With hybrid DFT (HSE06), we obtain for C12H32CuLi2O18 in P1 a sizes of the largest moments within atomic spheres (Cu) of 0.73 μB.
With hybrid DFT (HSE06), we obtain for PrRuO3 in Pnma (remark: 4f moments left out) a sizes of the largest moments within atomic spheres (Ru) of 0.62 μB.
With hybrid DFT (HSE06), we obtain for K2Fe(SO4)2·6H2O in P21/c a sizes of the largest moments within atomic spheres (Fe) of 3.47 μB.
With hybrid DFT (HSE06), we obtain for CsCoScF6 in C2/m a sizes of the largest moments within atomic spheres (Co) of 2.64 μB.
With hybrid DFT (HSE06), we obtain for Li5V(PO4)2F2 in P21/c a sizes of the largest moments within atomic spheres (V) of 1.55 μB.
With hybrid DFT (HSE06), we obtain for Ni2CrSnO6 in R3 a sizes of the largest moments within atomic spheres (Cr) of 2.36 μB and a sizes of the largest moments within atomic spheres (Ni) of 1.53 μB.
With hybrid DFT (HSE06), we obtain for CoTi3Sn2(PO4)6 in P1 a sizes of the largest moments within atomic spheres (Co) of 2.62 μB.
Calculations on Mn3CrSn2(PO4)6 in P1 with hybrid DFT (HSE06) yield a sizes of the largest moments within atomic spheres (Mn) of 4.13 μB and a sizes of the largest moments within atomic spheres (Cr) of 2.40 μB.